Simulation summary

MgCa6Sr in Amm2
functional: r2SCAN meta-GGA
resistivity–mean free path product along the worst axis: 52.7 ×10⁻¹⁶ Ω m²
transport spin polarization: -36 %

WNb in P4/nmm
functional: r2SCAN meta-GGA
resistivity–mean free path product along the worst axis: 7.84 ×10⁻¹⁶ Ω m²

Ga5Ir6Mg in Cmmm
functional: r2SCAN meta-GGA
resistivity–mean free path product along the worst axis: 25.0 ×10⁻¹⁶ Ω m²

Zr2HfScP4 in P2/m
functional: r2SCAN meta-GGA
resistivity–mean free path product along the worst axis: 14.0 ×10⁻¹⁶ Ω m²

Hf2GeN in P6_3/mmc
functional: r2SCAN meta-GGA
resistivity–mean free path product along the worst axis: 26.0 ×10⁻¹⁶ Ω m²

Cu4TeSe3 in Pmn2_1
functional: r2SCAN meta-GGA
resistivity–mean free path product along the worst axis: 16.5 ×10⁻¹⁶ Ω m²

Mo3Ti3Sb2 in R32
functional: r2SCAN meta-GGA
resistivity–mean free path product along the worst axis: 45.8 ×10⁻¹⁶ Ω m²

InIr2Mg4Si in P-6m2
functional: r2SCAN meta-GGA
resistivity–mean free path product along the worst axis: 20.8 ×10⁻¹⁶ Ω m²

TaGa2 in I41/amd
functional: r2SCAN meta-GGA
resistivity–mean free path product along the worst axis: 44.7 ×10⁻¹⁶ Ω m²

CuIrBa2N in P4/mmm
functional: r2SCAN+rVV10
resistivity–mean free path product along the worst axis: 26.1 ×10⁻¹⁶ Ω m²

CaPd4AlSn2 in R-3m
functional: r2SCAN meta-GGA
resistivity–mean free path product along the worst axis: 17.7 ×10⁻¹⁶ Ω m²

PdMoTa2 in P4/mmm
functional: r2SCAN meta-GGA
resistivity–mean free path product along the worst axis: 9.24 ×10⁻¹⁶ Ω m²

Nb5Rh6Sn in Cmmm
functional: r2SCAN meta-GGA
resistivity–mean free path product along the worst axis: 24.0 ×10⁻¹⁶ Ω m²

Pd12Mn3Te in P4/mmm
functional: r2SCAN meta-GGA
resistivity–mean free path product along the worst axis: 25.3 ×10⁻¹⁶ Ω m²
transport spin polarization: 13 %

Ni9WSb2 in P4/mmm
functional: r2SCAN meta-GGA
resistivity–mean free path product along the worst axis: 24.5 ×10⁻¹⁶ Ω m²
transport spin polarization: 22 %

TiRhZn2 in Pmmn
functional: r2SCAN meta-GGA
resistivity–mean free path product along the worst axis: 16.2 ×10⁻¹⁶ Ω m²